Computed values

We ran DFT-PBEsol on NiPdZn2As2 in P-4m2 (+0.75% uniaxial strain along [100]) and found that its volume is 16 Å³/atom. We ran DFT-r2SCAN on tetragonal TiFeRuGa in I-4m2 and found that its elastic constant (C11) is 327 GPa, its elastic constant (C12) is 94.6 GPa, its elastic constant (C13) is 129 GPa, its elastic constant (C33) is 246 GPa, its elastic constant (C44) is 101 GPa and its elastic constant (C66) is 92.7 GPa. We ran DFT-r2SCAN on orthorhombic Rb2CdO2 in Pbcn and found that its gap slope with pressure is 64.2 meV/GPa, its theoretical gap slope with log volume is -2.73 eV, its theoretical least direct gap slope with log volume is -2.26 eV and its hydrostatic bulk modulus is 42.5 GPa. We ran DFT-r2SCAN on diffusion of the Si_Ti-V_Ti complex in hcp titanium and found that its migration barrier (within the (0 0 1) plane) is 1.15 eV, its top of the highest hop in which the guest moves is 1.15 eV, its upper bound on the migration barrier (in all three dimensions) is 1.54 eV, its activation energy of diffusion is 3.41 eV, its vacancy formation energy is 2.34 eV and its solute-vacancy binding energy (positive if they attract) is 0.08 eV. In the lab, Ti (phase not stated) shows an activation energy of diffusion of 105 kJ/mol (for Si, dilute). When Sc on Te's site in Sc(TeO3)F in Pnna (in the growth that favours it most) is calculated with r2SCAN with HSE06 band edges, the formation energy with Fermi level in mid gap is 1.62 eV. We ran DFT-PBEsol on YAl2 in P6/mmm (-2% biaxial strain in the (0001) plane) and found that its lowest optical phonon at the zone centre (negative if imaginary) is 146.9 cm⁻¹. When lisiguangite (BiCuPtS3) is calculated with DFT-r2SCAN (remark: signs depend on the cell's orientation), the electrons' part of the Pockels coefficient (r63) is 1.59 pm/V, the electrons' part of the Pockels coefficient (r52) is 1.61 pm/V and the electrons' part of the Pockels coefficient (r41) is 1.41 pm/V. We ran r2SCAN with spin–orbit coupling on Ca2CeH8 in Immm and found that its valence spin splitting is 0.00 meV, its valence spin splitting coefficient α is 0.00 eV Å, its conduction spin splitting is 0.00 meV and its conduction spin splitting coefficient α is 0.00 eV Å. When monoclinic Ca2TbRuO6 in P2_1/c is calculated with DFT-HSE06 (remark: 4f levels left out), the theoretical least direct gap is 2.70 eV. When monoclinic Pd2GaAl2 in C2/m is calculated with DFT-HSE06, the volume is 16 Å³/atom. When Er3SiO4(SeO3)2F in Pnna is calculated with DFT-r2SCAN, the electrons per atom (filled shells, O 2p) is 4.9, the band centre from the valence band top (filled shells, O 2p) is -2.31 eV, the electrons per atom (filled shells, F 2p) is 5.6 and the band centre from the valence band top (filled shells, F 2p) is -3.26 eV. We ran DFT-r2SCAN on cubic Y3Co6Ga2 in Im-3m and found that its magnetisation is 0.49 T and its spin polarisation at Fermi level is -56 %. When orthorhombic perovskite terbium orthoferrite is calculated with DFT-r2SCAN, the Neel temperature without 4f moments is 616 K, the mean field temperature without 4f moments is 837 K, the Curie Weiss temperature without 4f moments is -780 K, the magnon bandwidth is 96 meV and the fastest magnon speed is 33 km/s. We ran r2SCAN+rVV10 on monoclinic zinc tungstate in C2/c and found that its mean on site force constant (Zn) is 160 N/m, its mean on site force constant (W) is 823 N/m and its mean on site force constant (O) is 275 N/m. When HgGeS in P3m1 is calculated with BEEF-vdW, the formation energy is -0.2 eV/atom. We ran DFT-r2SCAN on Hf3ZrO8 in I-42m and found that its electrons per atom (filled shells, Hf 5d) is 1.6, its band centre from the valence band top (filled shells, Hf 5d) is -3.20 eV, its electrons per atom (filled shells, Zr 4d) is 1.7, its band centre from the valence band top (filled shells, Zr 4d) is -3.14 eV, its electrons per atom (filled shells, O 2p) is 4.9 and its band centre from the valence band top (filled shells, O 2p) is -2.18 eV.